PBEsol+DMFT predicts that TiAgZnAl (space group F-43m) has a maximum dynamically screened moment of a d shell in the paramagnetic state of 0.375 μB, a maximum instantaneous local moment of a d shell of 1.747 μB and a quasiparticle mass enhancement factor m*/m_b of 1.303.
PBEsol+DMFT gives CaRu2P2 (space group I4/mmm) a maximum dynamically screened moment of a d shell in the paramagnetic state of 0.049 μB, a maximum instantaneous local moment of a d shell of 1.414 μB and a quasiparticle mass enhancement factor m*/m_b of 1.072.
PBEsol+DMFT gives body-centered cubic V (+2.25% uniaxial deformation along [111]) a maximum dynamically screened moment of a d shell in the paramagnetic state of 0.328 μB, a maximum instantaneous local moment of a d shell of 1.929 μB and a quasiparticle mass enhancement factor m*/m_b of 1.345.
PBEsol+DMFT gives Ti2GeSi3 (space group P4/mmm) (constrained to the W2GeSi3 lattice) a maximum dynamically screened moment of a d shell in the paramagnetic state of 0.195 μB, a maximum instantaneous local moment of a d shell of 1.649 μB and a quasiparticle mass enhancement factor m*/m_b of 1.120.